DFT results

r2SCAN with HSE06 band edges predicts that Bi vacancy in Bi12SiO20 (I23) (in the growth that favours it most) has a ΔE<sub>f</sub>(q = +3) with the Fermi energy at the VBM of 2.36 eV, a ΔE<sub>f</sub>(q = +2) with the Fermi energy at the VBM of 2.17 eV, a ΔE<sub>f</sub>(q = +1) with the Fermi energy at the VBM of 2.74 eV, a ΔE<sub>f</sub>(q = 0) with the Fermi energy at the VBM of 4.08 eV, a ΔE<sub>f</sub>(q = -1) with the Fermi energy at the VBM of 5.41 eV and a ΔE<sub>f</sub>(q = -3) with the Fermi energy at the VBM of 7.28 eV.

PBEsol gives Co<sub>5</sub>Ge (Cmmm) a density of states N(E) averaged over approximately E<sub>F</sub> ± 0.4 eV of 1.260 states/eV per atom, a spin polarisation near the Fermi level of -42.39 % and a largest single-site spin moment (m<sub>max</sub>) of 1.416 Bohr magnetons.

G0W0@r2SCAN gives MgGa<sub>5</sub>N<sub>6</sub> (P31m) a quasiparticle band narrowing at the Fermi energy (G₀W₀ on top of r²SCAN) of -1 %, a G0W0 occupied bandwidth (r2SCAN starting point) of 6.82 eV and a G_0W_0(r²SCAN) QP spectral weight Z at the Fermi energy of 0.56.

r2SCAN+U predicts that a (10-1)-oriented surface of CaCo<sub>3</sub>(P<sub>2</sub>O<sub>7</sub>)<sub>2</sub> (P2<sub>1</sub>/c) (top layer a half-occupied layer of O, then Co, O (out of PO), O, P (out of PO), a half-occupied layer of O and O) has a surface relaxation Δz of the outer O atoms (relative to the slab center, outward positive) of 0.17 Å.